Calculated properties

Calculations on C₄NTi₃Zr₂ in Immm, #71 with r²SCAN yield a density of 5.734 g/cm³, a mean distance to the nearest neighbour of 2.212 Å, a lattice constant a of 3.163 Å, a lattice constant b of 4.502 Å, a lattice constant c of 15.78 Å and a mean distance from Ti to its 6 nearest neighbours of 2.229 Å.